Crystal & Symmetry & Method & Remark & top zone-centre optical mode [cm-1] \\
\hline
Ge$_{4}$Si$_{3}$C & No. 156 & HSE06 hybrid DFT & without LO-TO splitting & 644 \\
CaYCu$_{2}$Ge$_{2}$ & No. 164 & GGA-PBEsol & without LO-TO splitting & 229 \\